Computed values

Formula & Space group & Case & Method & Half-trace of the in-plane stress tensor (compression negative) [GPa] \\
\hline
Cu2CdGeS2Se2 & No. 42 & -3.6% biaxial strain in the (001) plane, other dimensions held & r²SCAN & -6.723 \\
Y2FeAu & No. 123 & -1.5% biaxial strain in the (001) plane & GGA-PBEsol & -0.073 \\